Computed values

Crystal  Symmetry  System  Theory  Result
triclinic AsKSe2  P-1  -  an optimally tuned hybrid (PBE-based, with a spin-orbit correction)  calculated lowest direct band gap minus fundamental band gap from the optimally tuned hybrid 0.21 eV
cubic antiperovskite BrK3O  -  -  GW (G₀W₀@PBE)  calculated minimum direct band gap 2.054 eV
rock-salt SeSr  Fm-3m  -2.4% [110] uniaxial strain  PBE  directionally averaged hole effective mass (harmonic mean) 0.415 m₀
tetragonal ClMoNa3O4  P4/nmm  -  r2SCAN  formation energy -2.21 eV per atom